{"formula": "Cu12SbAs3", "sg": "R3c", "case": "(10-11) surface", "xc": "RPBE", "adsorption energy of H by RPBE [eV]": -0.25, "adsorption energy of CH3 by RPBE [eV]": 0.77, "adsorption energy of H less that of CH3 by RPBE [eV]": -1.02}
{"formula": "titanium zinc nitride (Ti2ZnN)", "sg": "No. 63", "case": "(0 1 0) surface", "xc": "RPBE", "adsorption energy of H by RPBE [eV]": -0.481}
{"formula": "Sr-Zn compound SrZn11", "sg": "No. 141", "xc": "RPBE", "remark": "relaxed again to a volume 9% larger than its try's", "adsorption energy of H by RPBE [eV]": 0.001, "adsorption energy of H less that of CO by RPBE [eV]": 0.20}
{"formula": "nickel zinc silicide (Ni2Zn3Si)", "sg": "No. 227", "case": "(1 0 0) surface, slab: large", "xc": "RPBE", "adsorption energy of H by RPBE [eV]": -0.26, "adsorption energy of S by RPBE [eV]": -1.12, "adsorption energy of H less that of S by RPBE [eV]": 0.86}